{"compound": "orthorhombic FeLi₃F₆", "method": "r2SCAN+U and HSE06", "ε_s": 8.5}
{"compound": "Ti₂Ge₅C₇", "space_group": "R3m", "system": "+2.4% biaxial strain in the (0001) plane", "method": "PBEsol", "ε_s": 16.6}
{"compound": "zinc-blende BAs", "system": "at 12 GPa", "method": "PBEsol", "ε_s": 9.8}
{"compound": "YScV2O8", "space_group": "I-4", "method": "r2SCAN+D3(BJ)-ATM", "ε_s": 20.3}
{"compound": "ScBiO₃", "space_group": "Pnma", "method": "r2SCAN", "ε_s": 39.7}
{"compound": "Na₂H₄O₂BrI", "space_group": "Pmm2", "method": "PBEsol", "remark": "doubtful: two programs disagree under PBEsol", "ε_s": 5.7}
{"compound": "ZnBa₂Se₂F₂", "space_group": "P4̄m2", "method": "r2SCAN", "ε_s": 11.7}
{"compound": "ordered Cd₀.₂Mg₀.₈S₀.₈Se₀.₂", "space_group": "I4̄m2", "system": "-3% biaxial strain in the (110) plane", "method": "r2SCAN", "ε_s": 6.8}
{"compound": "H-type La₂Si₂O₇", "space_group": "P1̄", "system": "+1.5% uniaxial strain along [010]", "method": "PBEsol", "ε_s": 15.4}
{"compound": "cubic SrF₂", "space_group": "Fm3̄m", "measured": "static permittivity 6.48", "method": "r2SCANh", "ε_s": 6.5}
{"compound": "ScGe₂TaO₈", "space_group": "I4̄m2", "method": "PBEsol", "ε_s": 16.4}
{"compound": "ordered BeZnTe₁.₅Se₀.₅", "space_group": "C2", "method": "PBEsol", "ε_s": 10.1}
{"compound": "hambergite (Be₂BO₄H)", "method": "revPBE+D3", "ε_s": 4.9}
{"compound": "YBiSe3", "space_group": "P21/m", "method": "r2SCAN and r2SCAN+rVV10", "ε_s": 27.5}
{"compound": "Ta₃Bi₇O₁₈", "space_group": "P1", "method": "r2SCAN", "ε_s": 74.6}
{"compound": "ordered In₀.₅Al₀.₅PS₄", "space_group": "P222", "method": "r2SCAN and r2SCAN+rVV10", "ε_s": 5.3}
{"compound": "Nd4B4O11F2", "space_group": "C2/c", "method": "r2SCAN", "ε_s": 14.4}
{"compound": "ordered In₀.₄Al₀.₆P₀.₂As₀.₈", "space_group": "I4̄m2", "system": "at 8 GPa", "method": "PBEsol", "remark": "doubtful", "ε_s": 12.2}
{"compound": "Ba2HfS4", "space_group": "I4/mmm", "system": "-0.75% biaxial strain in the (001) plane", "method": "r2SCAN", "ε_s": 28.6}
{"compound": "WLuO₄Cl", "space_group": "P1̄", "method": "r2SCAN", "ε_s": 8.4}
{"compound": "LiTaSe2", "space_group": "P-6m2", "method": "PBEsol", "ε_s": 19.3}
{"compound": "Rb2CrCl5·H2O", "space_group": "Pnma", "method": "r2SCAN+U and HSE06", "ε_s": 5.4}
{"compound": "PtBaSeO₆", "space_group": "P312", "method": "r2SCAN", "ε_s": 10.0}
{"compound": "PbLaO₂Br", "space_group": "I4mm", "system": "-1% biaxial strain in the (001) plane", "method": "PBEsol", "ε_s": 16.8}